[r2SCAN+rVV10] Sc5Si3 (10-10) (P6_3/mcm) deposited on NiFe2O4 (100) (Imma) [spinel (110)]: shortest distance across = 1.97 Å, interface dipole = -1.99 eV
[r2SCAN+rVV10] P4/mbm Hf3Si2(110) on R-3m SnSb2Te4(0001): shortest distance across = 2.69 Å, interface dipole = -0.386 eV
[r2SCAN+rVV10] ScGe2 (021) (Cmcm) deposited on LaYO3 (100) (Pnma): shortest distance across = 1.94 Å, interface dipole = 1.07 eV
[r2SCAN+rVV10] LaMg3 (110) (Fm-3m) deposited on CaF2 (110) (Fm-3m): shortest distance across = 2.49 Å, interface dipole = 1.80 eV
[r2SCAN+rVV10] NbN (100) (Fm-3m) deposited on ScTaO4 (010) (P2/c): shortest distance across = 2.16 Å, interface dipole = 0.0655 eV
[r2SCAN+rVV10] SrTiN2 (001) (P4/nmm) deposited on Si (111) (Fd-3m), lattice match 3: shortest distance across = 1.76 Å
[r2SCAN+rVV10] P-3m1 Ta2C(0001) on P21/c La2Si2O7(011): shortest distance across = 2.14 Å, interface dipole = 3.06 eV
[r2SCAN+rVV10] MgO (100) (Fm-3m) deposited on C (100) (Fd-3m), lattice match 3: shortest distance across = 1.46 Å
[r2SCAN+rVV10] C2/m NbSb2(001) on Fm-3m ThO2(111): shortest distance across = 1.96 Å, interface dipole = 1.03 eV
[r2SCAN+rVV10] Al (100) (Fm-3m) deposited on CdZnTe2 (001) (P-4m2) [zincblende (100)]: shortest distance across = 2.61 Å, interface dipole = -0.16 eV
[r2SCAN+rVV10] P42/mnm RuO2(110) on P-62m TaN(11-20): shortest distance across = 1.93 Å
[r2SCAN+rVV10] Nb3Te (110) (Pm-3n) deposited on AlP (110) (F-43m): shortest distance across = 2.46 Å, interface dipole = -1.13 eV
[r2SCAN+rVV10] In2O3 (100) (Ia-3) deposited on PrN (100) (Fm-3m): shortest distance across = 2.08 Å
[r2SCAN+rVV10] Cmcm HfGe2(021) on Pnma LaLuO3(100): shortest distance across = 1.98 Å, interface dipole = 1.45 eV
[r2SCAN+rVV10] AuSn (10-11) (P6_3/mmc) deposited on ZnTe (100) (F-43m): shortest distance across = 2.56 Å
[r2SCAN+rVV10] VB2 (10-11) (P6/mmm) deposited on BeAl2O4 (100) (Pnma): shortest distance across = 1.55 Å, interface dipole = 0.97 eV
[r2SCAN+rVV10] Pm-3n Nb3Pt(110) on P42/nmc HfO2(100), fit 3: shortest distance across = 2.19 Å, interface dipole = 1.69 eV
[r2SCAN+rVV10] C (110) (Fd-3m) deposited on BiInO3 (010) (Pna2_1): shortest distance across = 1.39 Å
[r2SCAN+rVV10] Fm-3m CoSi2(111) on C2/c BiVO4(110): shortest distance across = 1.69 Å, interface dipole = 0.970 eV
[r2SCAN+rVV10] Ag (100) (Fm-3m) deposited on ZnGa2Te4 (100) (I-4): shortest distance across = 2.70 Å, interface dipole = -0.720 eV
[r2SCAN+rVV10] Ti5Se4 (110) (I4/m) deposited on MoS2 (0001) (P6_3/mmc): shortest distance across = 2.78 Å, interface dipole = -0.95 eV
[r2SCAN+rVV10] Fd-3m C(110) on Pnma YF3(010): shortest distance across = 2.68 Å
[r2SCAN+rVV10] Ru5Si3 (110) (Pbam) deposited on Mg3Sb2 (0001) (P-3m1): shortest distance across = 2.56 Å, interface dipole = 1.55 eV
[r2SCAN+rVV10] Cu (100) (Fm-3m) deposited on BaSnO3 (100) (Pm-3m): shortest distance across = 2.08 Å, interface dipole = 0.654 eV